Calculated properties

[r²SCAN+rVV10] AlB2-type tantalum diboride (#191): cell volume V (Z = 1) = 27.34 Å³